compound; symmetry; theory; remark; net moment [μB per formula unit]
NiFe3N; Pm-3m; DFT (LDA); -; 6.18
Dy3SbO3; C2/m; r2SCAN+rVV10; 4f moments left out; 0.00
In2MnZr2Se6; C2/m; hybrid DFT (HSE06); other calculations of this phase find no net moment; 5.00
LaGdV2O6; P4/mmm; DFT (PBE); "not the ground state; doubtful"; 8.93
Bi2HgO4; P21/c; r2SCAN+D4; -; 0.00
Fe2VO4; C2/m; r2SCAN+U; -; 1.00
BiNbO4; Cc; r2SCAN+U; -; 0.00
FeB; Pnma; DFT (PBEsol); -; 1.11
LiMnVO5; P-1; DFT (PBEsol); -; 0.00
Zr4Co4Ge7; I4/mmm; DFT (PBEsol); -; 0.00
inverse perovskite Sc3InC; -; DFT (PBE); -; 0.00
AcPd2Bi; Fm-3m; DFT (r2SCAN); -; 0.00